{"formula": "KCuTe2", "sg": "I-4m2", "xc": "r²SCAN+rVV10", "mass density [g/cm³]": 5.24, "energy relative to competing phases [meV/atom]": 76, "crystal binding energy relative to isolated atoms [eV per atom]": 3.02, "N(E_F) [per eV per atom]": 0.22}
{"formula": "Mg ZIF with CN at position 2 and H at 4 and 5", "xc": "r²SCAN-D4", "mass density [g/cm³]": 0.830, "largest pore cavity diameter d_LCD [Å]": 10.2}
{"formula": "hexagonal Ag1 F2 Na1", "sg": "P6_3/mmc", "xc": "HSE06 hybrid DFT", "computed minimum direct band gap [eV]": 3.84}
{"formula": "Cr2MnRu3Ge2", "sg": "P-4m2", "xc": "DFT (PBEsol)", "mass density [g/cm³]": 9.97, "N(E_F) [per eV per atom]": 0.72}